DFT results

According to r²SCAN with spin–orbit coupling, conduction-band electrons in SnCdCuAgSe4 [I-4] (remark: The undoped crystal's own electrons and holes change the coefficient by 10 μV/K or more up to 10¹⁸ per cm³ at 300 K, up to 10¹⁹ at 600 K and up to 10¹⁹ at 900 K, and the second set's often at heavier doping and lower temperature too. Those values hang on the gap, and on giving electrons and holes the same relaxation time. r2SCAN usually makes a gap too narrow. HSE06 gives these bands a gap of 0.56 eV) has a thermopower at room temperature for a doping level of 1e+18 cm⁻³ of -85 μV K⁻¹ and a thermopower at room temperature for a doping level of 1e+19 cm⁻³ of -51 μV K⁻¹.
At the r²SCAN with spin–orbit coupling level, free holes in strontium calcium oxide SrCa3O4 [Pm-3m] shows a thermopower at room temperature for a doping level of 1e+18 cm⁻³ of 661 μV K⁻¹, a thermopower at room temperature for a doping level of 1e+19 cm⁻³ of 464 μV K⁻¹, a thermopower at room temperature for a doping level of 1e+20 cm⁻³ of 276 μV K⁻¹ and a thermopower at room temperature for a doping level of 1e+21 cm⁻³ of 138 μV K⁻¹.